First-principles data

r2SCAN+U, scaled to measurement gives defect chalcopyrite cadmium thiogallate a Mn²⁺ luminescence energy from r2SCAN+U of 2.07 eV.
r2SCAN+U, scaled to measurement gives Cs2Zn(CO3)2 in I-42d a Mn²⁺ luminescence energy from r2SCAN+U of 2.25 eV.
r2SCAN+U, scaled to measurement gives CsZnSnF5 in P-1 a Mn²⁺ luminescence energy from r2SCAN+U of 1.94 eV.